Computed values

Crystal & Symmetry & System & Method & Remark & Surface formation energy [J/m²] \\
\hline
Mg2Pd4AlSn & R-3m & (11-20) surface & r²SCAN & - & 1.12 \\
tetragonal La$_{5}$IrS$_{4}$(100) & I4/m, tetragonal & - & r²SCAN & - & 0.81 \\
orthorhombic Sc$_{2}$SbBi(010) & Pbcm, orthorhombic & 3.6 Å thick & HSE & doubtful: it includes the strain energy of another functional's geometry & 0.73 \\
monoclinic MgBe$_{2}$Se$_{3}$(101) & Cc, monoclinic & - & r²SCAN & - & 0.48 \\
monoclinic sodium monosilicide(100) & C2/c, monoclinic & - & r2SCAN+rVV10 & - & 0.33 \\
monoclinic Rb$_{3}$Ca$_{2}$SbO$_{6}$(10-1) & C2/m, monoclinic & - & r²SCAN & - & 0.48 \\
Ta3Nb3Sn2 & R32 & (10-10) surface & r²SCAN & - & 2.02 \\
tetragonal BaSr$_{3}$Hf$_{4}$O$_{12}$(001) & P4/mmm, tetragonal & - & r²SCAN & - & 1.20 \\
tetragonal SrRhGe$_{3}$(100) & I4mm, tetragonal & 6.6 Å thick & GGA-PBEsol & - & 0.99 \\
orthorhombic cobaltous bromide(010) & Pnma, orthorhombic & - & r2SCAN+rVV10 & - & 0.40 \\
A15 Ti$_{3}$Au(110) & - & - & GGA-PBEsol & - & 2.53 \\
orthorhombic MnFe$_{8}$Rh$_{3}$(110) & Pmmm, orthorhombic & - & r²SCAN & - & 2.37 \\
AgSnO(PO4) & C2/c & (110) facet, outermost layer Ag, subsurface O and OP & r²SCAN & - & 0.87 \\
orthorhombic NbRh$_{2}$(010) & Cmmm, orthorhombic & terminated by a half layer of Rh, with Nb beneath & r²SCAN & - & 2.84 \\
LaY2In & I-4m2 & (100) surface, 4.8 Å film & r2SCAN+SOC & doubtful: it includes the strain energy of another functional's geometry & 0.79 \\
orthorhombic NbPS(010) & Immm, orthorhombic & P-terminated, with Nb$_{2}$S$_{2}$ beneath & r²SCAN & - & 0.58 \\